Computed values

- 2H-aluminum nitride, Mg-on-Al substitution: DD-RSH-CAM (remark: further charges may be stable) zero-phonon line for electron capture in charge state 0 5.11 eV, relaxation energy E_rel (electron capture, initial charge 0) 0.85 eV, ⟨ħω⟩ (e⁻ capture, initial q = 0) 76 meV, lower limit on the Huang–Rhys factor for electron capture by a center of charge 0 11.2, classical ΔE_b for nonradiative electron capture at charge 0 5.32 eV, PL peak position for radiative electron capture by the 0 charge state 4.26 eV
- NASICON-type NaHf2(AsO4)3, N-on-O substitution, Wyck. 36f, x/a = 0.01, y/b = 0.19, z/c = 0.19: r²SCAN with HSE06 band edges zero-phonon line for electron capture in charge state 0 3.56 eV, relaxation energy E_rel (electron capture, initial charge 0) 1.41 eV, ⟨ħω⟩ (e⁻ capture, initial q = 0) 63 meV, lower limit on the Huang–Rhys factor for electron capture by a center of charge 0 22.3, classical ΔE_b for nonradiative electron capture at charge 0 0.83 eV, PL peak position for radiative electron capture by the 0 charge state 2.16 eV
- MgCd3Te4 (space group I-42m), Co on Mg's site: r²SCAN+rVV10 with HSE06 band edges ZPL (h⁺ capture at q = -1) 1.67 eV, Franck–Condon shift for hole capture at charge -1 0.17 eV, mean phonon energy ħω for hole capture at q = -1 13 meV, lower limit on the Huang–Rhys factor for hole capture by a center of charge -1 13.4, ΔE_b (classical, nonradiative hole capture, q = -1) 3.25 eV, emission peak energy for radiative hole capture in charge state -1 1.50 eV
- orthorhombic palladium iodate (Pd(IO3)2) (space group Pbca), Nd-on-Pd substitution: r²SCAN+rVV10 with HSE06 band edges (remark: further charges may be stable) ZPL (h⁺ capture at q = 0) 2.05 eV, Franck–Condon shift for hole capture at charge 0 0.54 eV, mean phonon energy ħω for hole capture at q = 0 68 meV, lower limit on the Huang–Rhys factor for hole capture by a center of charge 0 8.0, ΔE_b (classical, nonradiative hole capture, q = 0) 1.05 eV, emission peak energy for radiative hole capture in charge state 0 1.51 eV
- rhombohedral gallium trifluoride, Cu interstitial: r²SCAN with HSE06 band edges (remark: further charges may be stable) zero-phonon line for electron capture in charge state +2 4.02 eV, relaxation energy E_rel (electron capture, initial charge +2) 1.86 eV, ⟨ħω⟩ (e⁻ capture, initial q = +2) 45 meV, lower limit on the Huang–Rhys factor for electron capture by a center of charge +2 41.1, classical ΔE_b for nonradiative electron capture at charge +2 0.62 eV, PL peak position for radiative electron capture by the +2 charge state 2.16 eV
- hexagonal yttrium oxysulphide, S vacancy: r²SCAN with HSE06 band edges (remark: further charges may be stable) ZPL (h⁺ capture at q = +1) 2.08 eV, Franck–Condon shift for hole capture at charge +1 0.81 eV, mean phonon energy ħω for hole capture at q = +1 38 meV, lower limit on the Huang–Rhys factor for hole capture by a center of charge +1 21.6, ΔE_b (classical, nonradiative hole capture, q = +1) 0.50 eV, emission peak energy for radiative hole capture in charge state +1 1.27 eV
- Ba2PtZrO6 (space group Fm-3m), Ba on Pt's site: r²SCAN with HSE06 band edges (remark: further charges may be stable) zero-phonon line for electron capture in charge state -1 2.35 eV, relaxation energy E_rel (electron capture, initial charge -1) 1.20 eV, ⟨ħω⟩ (e⁻ capture, initial q = -1) 57 meV, PL peak position for radiative electron capture by the -1 charge state 1.15 eV, spectral width of the emission at room temperature (e⁻ capture, initial q = -1) 0.69 eV
- 2H-CuScO2 (space group P63/mmc), F on O's site: r²SCAN with HSE06 band edges (remark: further charges may be stable) ZPL (h⁺ capture at q = -1) 2.43 eV, Franck–Condon shift for hole capture at charge -1 0.65 eV, mean phonon energy ħω for hole capture at q = -1 53 meV, lower limit on the Huang–Rhys factor for hole capture by a center of charge -1 12.4, ΔE_b (classical, nonradiative hole capture, q = -1) 1.21 eV, emission peak energy for radiative hole capture in charge state -1 1.78 eV
- hexagonal SrAgP (space group P6_3/mmc), native Ag interstitial: r²SCAN with HSE06 band edges (remark: further charges may be stable) zero-phonon line for electron capture in charge state +1 0.59 eV, relaxation energy E_rel (electron capture, initial charge +1) 0.56 eV, ⟨ħω⟩ (e⁻ capture, initial q = +1) 5 meV, lower limit on the Huang–Rhys factor for electron capture by a center of charge +1 115.0, classical ΔE_b for nonradiative electron capture at charge +1 0.00 eV
- monoclinic YWN3 (space group P2_1/m), native N interstitial: r²SCAN with HSE06 band edges (remark: further charges may be stable) ZPL (h⁺ capture at q = 0) 1.24 eV, Franck–Condon shift for hole capture at charge 0 0.97 eV
- double perovskite Sr2MgUO6, N-on-O substitution, Wyckoff 4e, x = 0.18, y = 0.21, z = 0.46: r²SCAN with HSE06 band edges (remark: further charges may be stable) zero-phonon line for electron capture in charge state 0 2.11 eV, relaxation energy E_rel (electron capture, initial charge 0) 0.68 eV, ⟨ħω⟩ (e⁻ capture, initial q = 0) 70 meV, lower limit on the Huang–Rhys factor for electron capture by a center of charge 0 9.7, classical ΔE_b for nonradiative electron capture at charge 0 0.76 eV, PL peak position for radiative electron capture by the 0 charge state 1.44 eV
- triclinic C17H10AgF5N4O2 (space group P-1), S-on-F substitution, 2i site at (0.39, 0.67, 0.2): r²SCAN+rVV10 with HSE06 band edges ZPL (h⁺ capture at q = -1) 1.76 eV, Franck–Condon shift for hole capture at charge -1 0.36 eV, emission peak energy for radiative hole capture in charge state -1 1.40 eV
- monoclinic GeTa2O6 (space group Cc), antisite Ta on the Ge sublattice: r²SCAN with HSE06 band edges ZPL (h⁺ capture at q = +2) 1.79 eV, Franck–Condon shift for hole capture at charge +2 0.82 eV, mean phonon energy ħω for hole capture at q = +2 83 meV, lower limit on the Huang–Rhys factor for hole capture by a center of charge +2 9.9, ΔE_b (classical, nonradiative hole capture, q = +2) 0.28 eV, emission peak energy for radiative hole capture in charge state +2 0.96 eV
- As2Se2S (space group C2/m), Se vacancy, site 4i at 0.48 0 0.72: r²SCAN+rVV10 with HSE06 band edges (remark: further charges may be stable) ZPL (h⁺ capture at q = +1) 0.69 eV, Franck–Condon shift for hole capture at charge +1 0.53 eV, mean phonon energy ħω for hole capture at q = +1 11 meV, lower limit on the Huang–Rhys factor for hole capture by a center of charge +1 48.4, ΔE_b (classical, nonradiative hole capture, q = +1) 0.01 eV
- wurtz-stannite Li2CdSiS4, P-on-Si substitution: r²SCAN with HSE06 band edges ZPL (h⁺ capture at q = -1) 2.76 eV, Franck–Condon shift for hole capture at charge -1 1.58 eV, mean phonon energy ħω for hole capture at q = -1 17 meV, lower limit on the Huang–Rhys factor for hole capture by a center of charge -1 91.9, ΔE_b (classical, nonradiative hole capture, q = -1) 0.22 eV, emission peak energy for radiative hole capture in charge state -1 1.18 eV
- BaHfF6 (space group Cmme), S on F's site, site 8m at 0 0.07 0.16: r²SCAN with HSE06 band edges (remark: further charges may be stable) zero-phonon line for electron capture in charge state 0 4.91 eV, relaxation energy E_rel (electron capture, initial charge 0) 1.65 eV, ⟨ħω⟩ (e⁻ capture, initial q = 0) 39 meV, lower limit on the Huang–Rhys factor for electron capture by a center of charge 0 42.0, PL peak position for radiative electron capture by the 0 charge state 3.26 eV
- Mg2SnGeP4 (space group I-4), O on P's site: r²SCAN with HSE06 band edges ZPL (h⁺ capture at q = -1) 1.17 eV, Franck–Condon shift for hole capture at charge -1 0.39 eV, mean phonon energy ħω for hole capture at q = -1 29 meV, lower limit on the Huang–Rhys factor for hole capture by a center of charge -1 13.4, ΔE_b (classical, nonradiative hole capture, q = -1) 0.40 eV, emission peak energy for radiative hole capture in charge state -1 0.78 eV
- α-Y2TiO5, antisite Y on the Ti sublattice: r²SCAN with HSE06 band edges zero-phonon line for electron capture in charge state 0 4.02 eV, relaxation energy E_rel (electron capture, initial charge 0) 1.34 eV, ⟨ħω⟩ (e⁻ capture, initial q = 0) 52 meV, lower limit on the Huang–Rhys factor for electron capture by a center of charge 0 25.8, classical ΔE_b for nonradiative electron capture at charge 0 1.34 eV, PL peak position for radiative electron capture by the 0 charge state 2.68 eV
- CdPdF6 (space group R-3), Pd on Cd's site: r²SCAN with HSE06 band edges (remark: further charges may be stable) zero-phonon line for electron capture in charge state +1 2.45 eV, relaxation energy E_rel (electron capture, initial charge +1) 0.60 eV, ⟨ħω⟩ (e⁻ capture, initial q = +1) 48 meV, lower limit on the Huang–Rhys factor for electron capture by a center of charge +1 12.4, classical ΔE_b for nonradiative electron capture at charge +1 1.43 eV, PL peak position for radiative electron capture by the +1 charge state 1.85 eV
- rhombohedral tricalcium tungstate (Ca3WO6) (space group R-3), antisite Ca on the W sublattice, site 3b, x/a = 0, y/b = 0, z/c = 0.5: r²SCAN with HSE06 band edges (remark: further charges may be stable) zero-phonon line for electron capture in charge state -1 2.98 eV, relaxation energy E_rel (electron capture, initial charge -1) 0.56 eV, ⟨ħω⟩ (e⁻ capture, initial q = -1) 59 meV, lower limit on the Huang–Rhys factor for electron capture by a center of charge -1 9.5, PL peak position for radiative electron capture by the -1 charge state 2.42 eV
- alphaII-vanadium oxyphosphate, Li interstitial: r²SCAN+rVV10 with HSE06 band edges ZPL (h⁺ capture at q = 0) 2.23 eV, mean phonon energy ħω for hole capture at q = 0 104 meV, emission peak energy for radiative hole capture in charge state 0 1.84 eV
- orthorhombic ordered Ba0.25Sr0.75O (space group Cmmm), Ba vacancy: r²SCAN with HSE06 band edges (remark: further charges may be stable) zero-phonon line for electron capture in charge state -1 3.05 eV, relaxation energy E_rel (electron capture, initial charge -1) 0.82 eV, ⟨ħω⟩ (e⁻ capture, initial q = -1) 36 meV, lower limit on the Huang–Rhys factor for electron capture by a center of charge -1 23.0, classical ΔE_b for nonradiative electron capture at charge -1 1.53 eV, PL peak position for radiative electron capture by the -1 charge state 2.24 eV
- Mg3BiN (space group Pm-3m), C on Bi's site: r²SCAN with HSE06 band edges zero-phonon line for electron capture in charge state 0 0.81 eV, relaxation energy E_rel (electron capture, initial charge 0) 0.32 eV, ⟨ħω⟩ (e⁻ capture, initial q = 0) 35 meV, lower limit on the Huang–Rhys factor for electron capture by a center of charge 0 9.1, classical ΔE_b for nonradiative electron capture at charge 0 0.19 eV, PL peak position for radiative electron capture by the 0 charge state 0.49 eV
- orthorhombic Cu3PSe2S2 (space group Pmn2_1), H interstitial: r²SCAN with HSE06 band edges ZPL (h⁺ capture at q = 0) 1.02 eV, Franck–Condon shift for hole capture at charge 0 0.31 eV, mean phonon energy ħω for hole capture at q = 0 21 meV, lower limit on the Huang–Rhys factor for hole capture by a center of charge 0 15.0, ΔE_b (classical, nonradiative hole capture, q = 0) 0.40 eV, emission peak energy for radiative hole capture in charge state 0 0.71 eV
- ScAl3N4 (space group Cm), interstitial N: r²SCAN with HSE06 band edges ZPL (h⁺ capture at q = -1) 2.65 eV, Franck–Condon shift for hole capture at charge -1 0.97 eV, mean phonon energy ħω for hole capture at q = -1 71 meV, lower limit on the Huang–Rhys factor for hole capture by a center of charge -1 13.7, ΔE_b (classical, nonradiative hole capture, q = -1) 0.73 eV, emission peak energy for radiative hole capture in charge state -1 1.68 eV
- BiO(IO3) (space group Pca21), Sn on Bi's site: r²SCAN+rVV10 with HSE06 band edges (remark: further charges may be stable) ZPL (h⁺ capture at q = -1) 2.27 eV, Franck–Condon shift for hole capture at charge -1 1.04 eV, mean phonon energy ħω for hole capture at q = -1 46 meV, lower limit on the Huang–Rhys factor for hole capture by a center of charge -1 22.5, ΔE_b (classical, nonradiative hole capture, q = -1) 0.36 eV, emission peak energy for radiative hole capture in charge state -1 1.23 eV
- CsLiHgS2 (space group Cmme), interstitial H: r²SCAN+rVV10 with HSE06 band edges (remark: further charges may be stable) ZPL (h⁺ capture at q = -1) 2.24 eV, Franck–Condon shift for hole capture at charge -1 1.23 eV, emission peak energy for radiative hole capture in charge state -1 1.01 eV, spectral width of the emission at room temperature (h⁺ capture, initial q = -1) 0.62 eV
- alpha-Al2O3 (space group R-3c), Rh on Al's site: HSE06 ZPL (h⁺ capture at q = -1) 5.38 eV, Franck–Condon shift for hole capture at charge -1 1.52 eV, mean phonon energy ħω for hole capture at q = -1 79 meV, lower limit on the Huang–Rhys factor for hole capture by a center of charge -1 19.3, ΔE_b (classical, nonradiative hole capture, q = -1) 2.44 eV, emission peak energy for radiative hole capture in charge state -1 3.86 eV
- tetragonal Mg2CdZnO4 (space group I-42m), Li-on-Cd substitution: r²SCAN with HSE06 band edges (remark: further charges may be stable) zero-phonon line for electron capture in charge state 0 1.81 eV, relaxation energy E_rel (electron capture, initial charge 0) 0.85 eV, ⟨ħω⟩ (e⁻ capture, initial q = 0) 52 meV, lower limit on the Huang–Rhys factor for electron capture by a center of charge 0 16.2, classical ΔE_b for nonradiative electron capture at charge 0 0.27 eV, PL peak position for radiative electron capture by the 0 charge state 0.96 eV
- monoclinic Ag2CdSiTe2Se2 (space group C2), Fe-on-Cd substitution: r²SCAN+rVV10 with HSE06 band edges zero-phonon line for electron capture in charge state +1 1.17 eV, relaxation energy E_rel (electron capture, initial charge +1) 0.09 eV, PL peak position for radiative electron capture by the +1 charge state 1.08 eV, spectral width of the emission at room temperature (e⁻ capture, initial q = +1) 0.16 eV
- Janus SnSeS (space group P3m1), N-on-Se substitution: r²SCAN+rVV10 with HSE06 band edges ZPL (h⁺ capture at q = -1) 0.87 eV
- alumotantite (aluminium tantalate), Cl-on-O substitution, 8d site (0.23, 0.19, 0.08): r²SCAN with HSE06 band edges (remark: further charges may be stable) ZPL (h⁺ capture at q = 0) 4.42 eV, Franck–Condon shift for hole capture at charge 0 0.82 eV, mean phonon energy ħω for hole capture at q = 0 88 meV, lower limit on the Huang–Rhys factor for hole capture by a center of charge 0 9.2, ΔE_b (classical, nonradiative hole capture, q = 0) 3.97 eV, emission peak energy for radiative hole capture in charge state 0 3.60 eV